Compound  Space group  Theory  Partial DOS of Zr 4d states at E_F per eV and Zr atom  Partial DOS of Al 3p states at E_F per eV and Al atom  Partial DOS of Si 3p states at E_F per eV and Si atom
Zr4Al11Si  Pmmm  r²SCAN  0.60  0.12  0.23